{"compound": "Ba7BiCsGe3", "space_group": "Pm", "method": "r²SCAN+rVV10", "unit-cell volume (12 atoms) [Å³]": 484.0}
{"compound": "pyrite-type O2Sn", "space_group": "Pa-3", "method": "SCAN", "unit-cell volume (12 atoms) [Å³]": 132.3, "volume per atom [Å³]": 11.03}
{"compound": "CsRbSr2P2", "space_group": "P4mm", "method": "HSE06 hybrid DFT", "unit-cell volume (6 atoms) [Å³]": 229.8}
{"compound": "CoHf2LaN4", "space_group": "Immm", "method": "r2SCAN meta-GGA", "unit-cell volume [Å³]": 194.7, "number of formula units Z": 2}
{"compound": "CrIr4MnTi6", "space_group": "Amm2", "method": "PET-OMat-S (machine-learned potential)", "unit-cell volume (Z = 2) [Å³]": 348.0, "volume per atom [Å³]": 14.50}
{"compound": "BPt", "space_group": "P6_3/mmc", "method": "r2SCAN meta-GGA", "unit-cell volume (Z = 2) [Å³]": 46.76}
{"compound": "CaH3Rh", "space_group": "Cmcm", "method": "r2SCAN meta-GGA", "unit-cell volume (20 atoms) [Å³]": 206.0}
{"compound": "AlGaN2", "space_group": "P3m1", "method": "DFT (PBEsol)", "unit-cell volume [Å³]": 43.77, "number of formula units Z": 1}